DFT results

We ran HSE06 hybrid DFT on monoclinic HfVSi2O7 (C2) and found that its high-frequency dielectric constant is 3.21, its real part of the refractive index is 1.79, its birefringence is 0.051, its sub-gap reflectivity R is 0.080 and its electronic polarizability αe is 13.0 Å³ per formula unit.
We ran r2SCAN meta-GGA on cubic CaHfF6 and found that its high-frequency dielectric constant is 1.88, its wavenumber of the softest optical phonon is -7 1/cm, its highest phonon frequency at Γ with the non-analytical term correction is 643 1/cm, its largest principal refractive index is 1.37 and its largest principal Born effective charge of Hf is 4.43 e.
When trigonal CaBPO5 (calcium borophosphate) (P3121) is calculated with HSE06 hybrid DFT, the high-frequency dielectric constant is 2.71, the real part of the refractive index is 1.65, the birefringence is 0.011, the sub-gap reflectivity R is 0.060 and the electronic polarizability αe is 7.39 Å³ per formula unit.
We ran r2SCAN meta-GGA on IrTaO4 (I41md) and found that its high-frequency dielectric constant is 7.79, its lattice contribution to the permittivity ε_latt is 15.3, its real part of the refractive index is 2.79, its birefringence is 0.019, its sub-gap reflectivity R is 0.223 and its electronic polarizability αe is 11.3 Å³ per formula unit.
We ran HSE06 hybrid DFT on rhombohedral BaIr2O6 (R3) and found that its high-frequency dielectric constant is 12.0, its real part of the refractive index is 3.47, its birefringence is 0.454, its sub-gap reflectivity R is 0.305 and its electronic polarizability αe is 26.1 Å³ per formula unit.
When triclinic BiZrO4 (P-1) is calculated with r2SCAN meta-GGA, the high-frequency dielectric constant is 5.70, the lattice contribution to the permittivity ε_latt is 23.7, the real part of the refractive index is 2.39, the birefringence is 0.107, the sub-gap reflectivity R is 0.168 and the electronic polarizability αe is 11.6 Å³ per formula unit.
When K2MnTe2 (Ibam) is calculated with r²SCAN+rVV10 and HSE06, the high-frequency dielectric constant is 4.24, the lattice contribution to the permittivity ε_latt is 2.78, the real part of the refractive index is 2.06, the birefringence is 0.171, the sub-gap reflectivity R is 0.120 and the electronic polarizability αe is 22.0 Å³ per formula unit.
We ran HSE06 hybrid DFT on tetragonal Na4SnSe4 (P-421c) and found that its high-frequency dielectric constant is 4.38, its real part of the refractive index is 2.09, its birefringence is 0.025, its sub-gap reflectivity R is 0.125 and its electronic polarizability αe is 30.1 Å³ per formula unit.
We ran HSE06 hybrid DFT on triclinic CuV3O8 (P-1) and found that its high-frequency dielectric constant is 4.76, its real part of the refractive index is 2.18, its birefringence is 0.273, its sub-gap reflectivity R is 0.138 and its electronic polarizability αe is 20.0 Å³ per formula unit.
We ran r2SCAN meta-GGA on rhombohedral Sr2Zr7O16 (R-3) and found that its high-frequency dielectric constant is 4.47, its frequency of the lowest Γ-point optical mode is 107 1/cm, its highest phonon frequency at Γ with the non-analytical term correction is 774 1/cm and its mean polar phonon frequency is 264 1/cm.
When orthorhombic arsenic anhydride is calculated with HSE06 hybrid DFT, the high-frequency dielectric constant is 3.23, the real part of the refractive index is 1.80, the birefringence is 0.045, the sub-gap reflectivity R is 0.081 and the electronic polarizability αe is 8.71 Å³ per formula unit.
When cubic ZnNiCr4S8 (F-43m) is calculated with HSE06 hybrid DFT, the high-frequency dielectric constant is 8.22, the real part of the refractive index is 2.87, the birefringence is 0.000, the sub-gap reflectivity R is 0.233 and the electronic polarizability αe is 41.3 Å³ per formula unit.
We ran HSE06 hybrid DFT on orthorhombic Mn2ZrWO8 (Cmmm) and found that its high-frequency dielectric constant is 5.19, its real part of the refractive index is 2.28, its birefringence is 0.446, its sub-gap reflectivity R is 0.152 and its electronic polarizability αe is 19.3 Å³ per formula unit.
We ran HSE06 hybrid DFT on monoclinic LaGeS3 (P21/c) and found that its high-frequency dielectric constant is 5.99, its real part of the refractive index is 2.45, its birefringence is 0.046, its sub-gap reflectivity R is 0.176 and its electronic polarizability αe is 18.0 Å³ per formula unit.
We ran HSE06 hybrid DFT on ZnIn2Se2S2 (C2) and found that its high-frequency dielectric constant is 5.94, its real part of the refractive index is 2.44, its birefringence is 0.039, its sub-gap reflectivity R is 0.175 and its electronic polarizability αe is 26.2 Å³ per formula unit.
We ran HSE06 hybrid DFT on rhombohedral Ti3V2W(PO4)6 (R3) and found that its high-frequency dielectric constant is 3.68, its real part of the refractive index is 1.92, its birefringence is 0.230, its sub-gap reflectivity R is 0.099 and its electronic polarizability αe is 50.6 Å³ per formula unit.
We ran r²SCAN+U and HSE06 on orthorhombic Sr4GaMoO8 (Cmmm) (remark: has imaginary modes) and found that its high-frequency dielectric constant is 4.02, its real part of the refractive index is 2.01, its birefringence is 0.023, its sub-gap reflectivity R is 0.112, its electronic polarizability αe is 23.1 Å³ per formula unit and its maximum polar LO phonon wavenumber is 765 1/cm.
When monoclinic HfTi2O6 (C2/m) is calculated with r2SCAN meta-GGA (remark: has imaginary modes), the high-frequency dielectric constant is 5.36, the real part of the refractive index is 2.31, the birefringence is 0.151, the sub-gap reflectivity R is 0.157, the electronic polarizability αe is 14.6 Å³ per formula unit and the maximum polar LO phonon wavenumber is 875 1/cm.
When Mg3TeSe2 (Cc) is calculated with HSE06 hybrid DFT, the high-frequency dielectric constant is 4.55, the real part of the refractive index is 2.13, the birefringence is 0.003, the sub-gap reflectivity R is 0.131 and the electronic polarizability αe is 22.0 Å³ per formula unit.
When Cs4SnO4 (P21/c) is calculated with r²SCAN and r²SCAN+rVV10, the high-frequency dielectric constant is 3.19, the lattice contribution to the permittivity ε_latt is 6.75, the real part of the refractive index is 1.79, the birefringence is 0.021, the sub-gap reflectivity R is 0.080 and the electronic polarizability αe is 22.8 Å³ per formula unit.
We ran HSE06 hybrid DFT on orthorhombic InS (indium(II) sulfide) (Pnnm) and found that its high-frequency dielectric constant is 7.48, its real part of the refractive index is 2.73, its birefringence is 0.423, its sub-gap reflectivity R is 0.216 and its electronic polarizability αe is 8.11 Å³ per formula unit.
We ran r²SCAN and r²SCAN+rVV10 on monoclinic Zn2Sn2SbP3 (C2) and found that its high-frequency dielectric constant is 12.3, its lattice contribution to the permittivity ε_latt is 2.13, its real part of the refractive index is 3.51, its birefringence is 0.199, its sub-gap reflectivity R is 0.310 and its electronic polarizability αe is 36.7 Å³ per formula unit.
When orthorhombic BaLa2TiN4 (Cmcm) is calculated with HSE06 hybrid DFT, the high-frequency dielectric constant is 6.68, the real part of the refractive index is 2.58, the birefringence is 0.092, the sub-gap reflectivity R is 0.195 and the electronic polarizability αe is 22.9 Å³ per formula unit.
When monoclinic AgCuScF6 (C2/c) is calculated with r²SCAN and HSE06, the high-frequency dielectric constant is 2.31, the lattice contribution to the permittivity ε_latt is 4.94, the real part of the refractive index is 1.52, the birefringence is 0.067, the sub-gap reflectivity R is 0.043 and the electronic polarizability αe is 9.39 Å³ per formula unit.